| Compound | Space group | System | Functional | Remark | Result | measured |
|---|---|---|---|---|---|---|
| Sc4TaN5 | No. 71 | - | Eliashberg theory (on r²SCAN's linear response, with PBEsol's spin-orbit correction) | - | γ (r2SCAN, with SOC correction if any) 7.31 mJ/(mol K²); T_c (anisotropic Eliashberg, r2SCAN, any SOC correction included) 12.6 K; EPC constant λ 0.77; isotropic Eliashberg T_c (r2SCAN, SOC-corrected where applicable) 6.6 K; spread of the SC gap Δ(k) over the FS (r2SCAN, incl. any SOC correction) 191 %; clean-limit London penetration depth (r2SCAN, with any spin-orbit correction) 59 nm | - |
| Zn4NiAu | No. 123 | - | DFT (r2SCAN) | - | atomic volume 13.7 Å³ per atom | - |
| EuCdGeS4 | No. 40 | - | optB86b-vdW | - | atomic volume 23.3 Å³ per atom | - |
| ZnH2P2O7 | No. 15 | - | DFT (r2SCAN) | - | r2SCAN gap without SOC 5.99 eV | - |
| SrRh4As3 | P4/mmm | - | DFT (r2SCAN) | metallic, and in good metals electrons carry most of the heat | bulk modulus divided by modulus of rigidity 2.18; longitudinal speed of sound 4.58 km/s; shear-wave speed c_s 2.44 km/s; average sound speed v_avg 2.73 km/s; T_Debye 309 K; minimum lattice contribution to the thermal conductivity 0.76 W m-1 K-1 | - |
| SrMgAgAl2 | Imm2 | neutral Mg-on-Sr antisite, 25-atom cell, from the pure elements | hybrid DFT (HSE06) | doubtful: it includes the strain energy of another functional's geometry | formation enthalpy 1.64 eV | - |
| post-perovskite NaZnF3 | - | - | DFT (r2SCAN) | - | m_e* (DOS) 0.52 mₑ; effective DOS N_c (T = 300 K) 9.5e+18 cm^-3; energy separation between the two lowest conduction bands 2.56 eV; hole mass 3.2 mₑ; density of states effective mass of holes 14 mₑ; hole effective density of states (Nv) at 300 K 1.3e+21 cm^-3 | - |
| K4Se3S | No. 156 | - | DFT-PBEsol | doubtful | ε(0) 7.2 | - |
| SrCaAgBi | F-43m | holes | HSE06 + SOC | - | maximum PF/τ at 300 K 27 ×10¹⁰ W/(m K² s); maximum PF/τ at 600 K 73 ×10¹⁰ W/(m K² s); maximum PF/τ at 900 K 100 ×10¹⁰ W/(m K² s) | - |
| Ca4N2ClF | R-3m | - | DFT (r2SCAN) | - | effective mass of electrons 0.62 mₑ | - |
| Ni2ScTe3 | P21/m | - | r²SCAN+rVV10 | - | Ni 3d partial density of states at the Fermi level per eV per Ni atom 0.99; Sc 3d partial density of states at the Fermi level per eV per Sc atom 0.40; Te 5s partial density of states at the Fermi level per eV per Te atom 0.012; Te 5p partial density of states at the Fermi level per eV per Te atom 0.47 | - |
| Cu3Si | No. 44 | - | DFT (r2SCAN) | - | electrical resistivity along the a axis at 300 K 6.0 micro-ohm cm; electrical resistivity along the b axis at 300 K 6.2 micro-ohm cm; c-axis resistivity at 300 K 7.1 micro-ohm cm | Cu3Si (phase not stated): resistivity 53 μΩ cm (film, 293 K) |